Simulation summary

[DFT (LDA)] RuGaGe (F-43m): volume of the unit cell (Z = 4) = 193.9 Å³
[DFT-PBEsol] ScCoGa2Al11 (P4mm): volume of the unit cell = 240.5 Å³, number of formula units Z = 1, volume per atom = 16.03 Å³
[MACE-MPA-0 (machine-learned potential)] Cu: volume of the unit cell = 48.22 Å³, number of atoms in the cell = 4
[DFT-PBEsol] TiIrCo2 (P4/mmm): volume of the unit cell = 48.22 Å³, number of formula units Z = 1
[PET-OMat-S (machine-learned potential)] Cd2SbCl (P3m1): volume of the unit cell = 123.5 Å³, number of atoms in the cell = 4
[PET-OMAD-S (machine-learned potential)] ordered Sc0.8Ga0.2N (I4/mmm): volume of the unit cell (20 atoms) = 217.0 Å³
[DFT-PBE] chalcopyrite CuAlSe2 (I-42d): volume of the unit cell = 355.7 Å³, number of atoms in the cell = 16
[revTPSS] Ta6MoFe (I4/mmm): volume of the unit cell (16 atoms) = 261.8 Å³
[DFT-r2SCAN] Cs2La2TeSe3 (P3m1): volume of the unit cell (8 atoms) = 305.0 Å³, volume per atom = 38.13 Å³
[DFT-r2SCAN] Si7C (Amm2): volume of the unit cell = 279.2 Å³, number of atoms in the cell = 16, volume per atom = 17.45 Å³
[r2SCAN+rVV10] SrGe2I3Br3 (Cm): volume of the unit cell = 635.1 Å³, number of atoms in the cell = 18, volume per atom = 35.28 Å³
[DFT-r2SCAN] Li3AlF6 (C2/m): volume of the unit cell (Z = 2) = 198.0 Å³
[DFT-r2SCAN] PtGeO4 (P2/m): volume of the unit cell (6 atoms) = 60.66 Å³, volume per atom = 10.11 Å³
[r2SCAN+rVV10] RaHfS3 (Pnma): volume of the unit cell = 499.8 Å³, number of formula units Z = 4, volume per atom = 24.99 Å³
[r2SCAN+D4] In3Ga2AsSb4 (Imm2): volume of the unit cell = 617.8 Å³, number of formula units Z = 2
[DFT-r2SCAN] SrScCoRuAg (Pmc21): volume of the unit cell = 208.1 Å³, number of atoms in the cell = 10
[r2SCAN+U] CaBiFeO4 (Pbca): volume of the unit cell (Z = 8) = 893.2 Å³, volume per atom = 15.95 Å³
[DFT-PBEsol] Sc2InAl2GaN6 (Pm): volume of the unit cell (12 atoms) = 122.0 Å³
[DFT-PBEsol] Ba2Sr2SSe3 (Pmmm): volume of the unit cell = 254.1 Å³, number of formula units Z = 1
[DFT (LDA)] IrAgCoCu (P3m1): volume of the unit cell = 52.00 Å³, number of atoms in the cell = 4
[DFT-PBEsol] CaIn4As2 (C2/m): volume of the unit cell = 346.1 Å³, number of formula units Z = 2, volume per atom = 24.72 Å³
[r2SCAN+rVV10] Pb2Sn2Se2STe (Cm): volume of the unit cell = 456.6 Å³, number of atoms in the cell = 16
[r2SCAN+rVV10] Tl4BiSc3Te8 (R-3m): volume of the unit cell (hexagonal axes, Z = 3) = 1543 Å³
[r2SCAN+U] Na2Co(SeO4)2·2H2O (P-1): volume of the unit cell = 204.8 Å³, number of atoms in the cell = 19
[DFT-PBEsol] BaPdO3 (C2/m): volume of the unit cell = 292.4 Å³, number of atoms in the cell = 20, volume per atom = 14.62 Å³
[DFT-r2SCAN] Ca2Rh3P (R-3m): volume of the unit cell (hexagonal axes, 18 atoms) = 300.4 Å³
[DFT (LDA)] ScZr3N (Pm-3m): volume of the unit cell = 89.95 Å³, number of atoms in the cell = 5, volume per atom = 17.99 Å³
[DFT-r2SCAN] CuAl3As2Se2 (P-4m2): volume of the unit cell (Z = 1) = 177.9 Å³, volume per atom = 22.24 Å³
[r2SCAN+U] TiTcO4 (P21212): volume of the unit cell = 127.1 Å³, number of atoms in the cell = 12, volume per atom = 10.59 Å³
[DFT-r2SCAN] B19 TiPt (Pmma): volume of the unit cell (4 atoms) = 61.80 Å³, volume per atom = 15.45 Å³
[r2SCAN+rVV10] CsCuF4 (I4/mcm): volume of the unit cell = 386.6 Å³, number of formula units Z = 4
[PET-OMat-S (machine-learned potential)] InB4N5 (Imm2): volume of the unit cell (Z = 2) = 149.1 Å³